When Y<sub>4</sub>HfZrZn<sub>6</sub> (C2/m) is calculated with DFT (PBEsol), the lowest optical phonon frequency at Γ (imaginary shown as negative) is 63.37 1/cm.